Computed values

Task: estimate the rev-vdW-DF2 result for BrGePYb (space group R3m).
Answer: volume of the unit cell (hexagonal axes, Z = 3) 299.1 Å³

Q: What does r2SCAN+U give for Cu$_{2}$O$_{5}$Si$_{2}$ (space group I4/mmm)?
A: The volume of the unit cell (Z = 8) is 1198 Å³.

Task: estimate the DFT (r2SCAN) result for AsFrRb$_{2}$ (space group Cmcm).
Answer: volume of the unit cell 654.4 Å³, number of formula units Z 4 and volume per atom 40.90 Å³

Task: estimate the DFT (r2SCAN) result for CuAu-I-type platinum manganese.
Answer: volume of the unit cell 29.38 Å³ and number of formula units Z 1

Q: What does DFT (PBEsol) give for Pb$_{4}$S$_{3}$Te (space group C2/m)?
A: The volume of the unit cell is 439.3 Å³ and the number of formula units Z is 2.

Task: estimate the r2SCAN+D4 result for SSe$_{7}$Ta$_{4}$Te (space group P3m1).
Answer: volume of the unit cell 350.6 Å³ and number of atoms in the cell 13

Task: estimate the DFT (r2SCAN) result for Ir$_{2}$P$_{2}$Th (space group P4/nmm).
Answer: volume of the unit cell (10 atoms) 168.5 Å³

Task: estimate the PET-MAD-S 1.6+D3(BJ) (machine-learned potential) result for ordered InGaSe$_{2.5}$Te$_{0.5}$ (space group Cm).
Answer: volume of the unit cell (20 atoms) 533.5 Å³ and volume per atom 26.68 Å³

Task: estimate the DFT (r2SCAN) result for B$_{12}$Ba$_{3}$Se$_{2}$ (space group I4/mmm).
Answer: volume of the unit cell 497.8 Å³, number of atoms in the cell 34 and volume per atom 14.64 Å³

Q: What does DFT (PBEsol) give for Al$_{4}$Co$_{5}$Ge (space group P4/mmm)?
A: The volume of the unit cell (Z = 1) is 113.6 Å³ and the volume per atom is 11.36 Å³.

Task: estimate the DFT (r2SCAN) result for AlAuS$_{2}$ (space group P4$_{2}$/m).
Answer: volume of the unit cell 214.1 Å³ and number of formula units Z 2

Task: estimate the DFT (PBE) result for Al$_{2}$Ga$_{3}$InN$_{6}$ (space group Cm).
Answer: volume of the unit cell (Z = 2) 288.9 Å³ and volume per atom 12.04 Å³

Task: estimate the DFT (PBE) result for ordered PbHf$_{0.5}$Ti$_{0.5}$O$_{3}$ (space group P4/mmm).
Answer: volume of the unit cell 134.6 Å³, number of atoms in the cell 10 and volume per atom 13.46 Å³

Task: estimate the SevenNet-l3i5 (machine-learned potential) result for BaO$_{4}$SrTi (space group I4mm).
Answer: volume of the unit cell 209.1 Å³ and number of atoms in the cell 14

Q: What does r2SCAN+rVV10 give for B$_{4}$NiW$_{3}$ (space group Cm)?
A: The volume of the unit cell is 159.0 Å³ and the number of formula units Z is 2.

Q: What does DFT (PBEsol) give for calcium difluoride (CaF$_{2}$) (space group Pnma)?
A: The volume of the unit cell (12 atoms) is 146.6 Å³ and the volume per atom is 12.22 Å³.